Simulation summary

Calculations on PdAgF<sub>4</sub> [P2<sub>1</sub>/c, monoclinic] with DFT-PBEsol yield a unit cell volume (12 atoms) of 172.2 Å³. With DFT (r2SCAN), we obtain for Sr<sub>3</sub>LaO<sub>4</sub> [P4/nmm, tetragonal] a unit cell volume of 274.1 Å³ and a number of formula units Z of 2. With optB88-vdW, we obtain for ordered Si<sub>0.5</sub>Ge<sub>0.5</sub> [P3m1, trigonal] a unit cell volume (8 atoms) of 177.1 Å³ and a volume per atom of 22.14 Å³. Calculations on Ti4C2O [C2/m] with DFT (r2SCAN) yield a unit cell volume (Z = 2) of 158.5 Å³. With DFT-PBEsol, we obtain for Ba<sub>2</sub>ZnWO<sub>6</sub> [Fm-3m, cubic] a unit cell volume of 529.3 Å³ and a number of formula units Z of 4. With MACE-MPA-0 (machine-learned potential), we obtain for Hf2PtNiSn2 [R3m] a unit cell volume (hexagonal axes) of 365.3 Å³ and a number of atoms in the cell of 18. With DFT (r2SCAN), we obtain for TaB [I4<sub>1</sub>/amd, tetragonal] a unit cell volume of 179.7 Å³, a number of atoms in the cell of 16 and a volume per atom of 11.23 Å³. With DFT (r2SCAN), we obtain for V<sub>2</sub>CuSn [P4/mmm, tetragonal] a unit cell volume of 61.08 Å³, a number of atoms in the cell of 4 and a volume per atom of 15.27 Å³. With PET-OMat-S (machine-learned potential), we obtain for Sr4AuGa [P4/mmm] a unit cell volume (Z = 1) of 223.6 Å³. With SOGGA, we obtain for LaCu<sub>2</sub>Zn<sub>3</sub> [P6/mmm, hexagonal] a unit cell volume (6 atoms) of 97.46 Å³. With DFT (r2SCAN), we obtain for CsBr<sub>2</sub> [C2/m, monoclinic] a unit cell volume (12 atoms) of 543.3 Å³. With r²SCAN+rVV10, we obtain for KTi5O4 [P63mc] a unit cell volume (Z = 2) of 240.4 Å³. Calculations on Ge<sub>3</sub>Si [P3m1, trigonal] with PET-OMat-S (machine-learned potential) yield a unit cell volume of 91.49 Å³ and a number of formula units Z of 1. With DFT (r2SCAN), we obtain for YPd<sub>3</sub>Sb<sub>2</sub> [C2/m, monoclinic] a unit cell volume (36 atoms) of 731.5 Å³. Calculations on OsSbS [P2<sub>1</sub>/c, monoclinic] with r²SCAN+rVV10 yield a unit cell volume of 221.9 Å³ and a number of atoms in the cell of 12. Calculations on Cs2LiAuS2 [Cccm] with r²SCAN+rVV10 yield a unit cell volume (24 atoms) of 705.4 Å³. Calculations on BeAg2GeS4 [I-42m] with DFT-PBEsol yield a unit cell volume of 307.0 Å³ and a number of formula units Z of 2. With DFT (r2SCAN), we obtain for K<sub>2</sub>SnGe<sub>2</sub>O<sub>7</sub> [C2/c, monoclinic] a unit cell volume (48 atoms) of 664.8 Å³. With PET-OMat-S (machine-learned potential), we obtain for Ca<sub>2</sub>Cu<sub>3</sub>AlGe<sub>4</sub> [P-4m2, tetragonal] a unit cell volume of 180.8 Å³ and a number of atoms in the cell of 10. With vdW-DF-C09, we obtain for BaHfIrAl [F-43m, cubic] a unit cell volume of 321.3 Å³ and a number of atoms in the cell of 16. With r²SCAN+rVV10, we obtain for 2H-SnS<sub>2</sub> [P-3m1, trigonal] a unit cell volume (3 atoms) of 69.24 Å³. Calculations on Ag<sub>2</sub>CuSbSe<sub>4</sub> [I-4, tetragonal] with DFT-PBEsol yield a unit cell volume of 399.9 Å³ and a number of formula units Z of 2. With PET-OMAD-S (machine-learned potential), we obtain for La<sub>6</sub>HfNbBi<sub>10</sub> [P-31m, trigonal] a unit cell volume (18 atoms) of 524.4 Å³. With MS2, we obtain for body-centered cubic Sn a unit cell volume of 51.47 Å³, a number of atoms in the cell of 2 and a volume per atom of 25.73 Å³.